Formula, Space group, System, Method, Result
BrITh, "P6_3/mmc, No. 194", -, DFT (r2SCAN), least plasma energy over polarisations 0.12 eV; share of sunlight that a flat surface absorbs 65 %; plasmonic quality −ε1/ε2 at 633 nm 0.00; reflectance at 633 nm 23 %; transmittance of daylight through a film 10 nm thick 69 %
LuSSe2, "Cmcm, No. 63", -, DFT (r2SCAN), least plasma energy over polarisations 0.34 eV; share of sunlight that a flat surface absorbs 34 %; plasmonic quality −ε1/ε2 at 633 nm 4.35; reflectance at 633 nm 70 %; transmittance of daylight through a film 10 nm thick 73 %
InPb2Te, "R-3m, No. 166", "wavelength: 532, thickness: 10", DFT (PBE), least plasma energy over polarisations 6.56 eV; reflectance at 532 nm 69 %; plasmonic quality −ε1/ε2 at 532 nm 0.86; lightness L* 87; redness a* 2; yellowness b* -3
PtSrZr, "F-43m, No. 216", -, DFT (r2SCAN), least plasma energy over polarisations 4.24 eV; share of sunlight that a flat surface absorbs 46 %; plasmonic quality −ε1/ε2 at 633 nm 0.74; reflectance at 633 nm 61 %; transmittance of daylight through a film 10 nm thick 50 %
AuCd2Pd, "Fm-3m, No. 225", "wavelength: 633, thickness: 10", DFT (PBEsol), least plasma energy over polarisations 8.35 eV; ratio of the second-greatest to the greatest of the three principal plasma energies 1; reflectance at 633 nm 84 %; plasmonic quality −ε1/ε2 at 633 nm 3.20; lightness L* 82; redness a* 10
SrCaN, R3m, -, DFT (r2SCAN), least plasma energy over polarisations 0.98 eV; share of sunlight that a flat surface absorbs 69 %; plasmonic quality −ε1/ε2 at 633 nm 0.00; reflectance at 633 nm 21 %; transmittance of daylight through a film 10 nm thick 65 %
purple plague (Al2Au), -, "wavelength: 633, thickness: 10", DFT (PBEsol), least plasma energy over polarisations 7.63 eV; ratio of the second-greatest to the greatest of the three principal plasma energies 1; width of the clear window above the lowest plasmon 0.00 eV; reflectance at 633 nm 38 %; plasmonic quality −ε1/ε2 at 633 nm 0.39; lightness L* 60
Mo6PbS8 Chevrel phase, -, "wavelength: 555, thickness: 200", DFT (r2SCAN), least plasma energy over polarisations 1.17 eV; ratio of the second-greatest to the greatest of the three principal plasma energies 0.76; reflectance at 555 nm 43 %; plasmonic quality −ε1/ε2 at 555 nm 0.00; lightness L* 71; redness a* 0.00
ScHfN2, R-3m, "wavelength: 633, thickness: 10", DFT (PBEsol), least plasma energy over polarisations 6.79 eV; ratio of the second-greatest to the greatest of the three principal plasma energies 1; width of the clear window above the lowest plasmon 0.23 eV; reflectance at 633 nm 87 %; plasmonic quality −ε1/ε2 at 633 nm 5.49; lightness L* 76
Li2SbSn, "Fm-3m, No. 225", -, DFT (r2SCAN), least plasma energy over polarisations 9.15 eV; share of sunlight that a flat surface absorbs 10 %; plasmonic quality −ε1/ε2 at 300 nm 0.00; reflectance at 300 nm 31 %; transmittance of daylight through a film 10 nm thick 38 %; contrast of the reflectance between polarisations at 300 nm 0 points
NaCa3Cu2O6, Cm, "wavelength: 633, thickness: 10", DFT (PBEsol), least plasma energy over polarisations 0.18 eV; width of the clear window above the lowest plasmon 0.00 eV; reflectance at 633 nm 26 %; plasmonic quality −ε1/ε2 at 633 nm 0.00; lightness L* 53; redness a* 3
Li2InAl, F-43m, "wavelength: 250, thickness: 10", DFT (PBE), least plasma energy over polarisations 3.10 eV; energy of the lowest plasmon 11.66 eV; lightness L* 85; width of the hyperbolic range of photon energy 0.00 eV